[r²SCAN] La5CuS8 (I-4): conduction-band effective mass = 0.93 m₀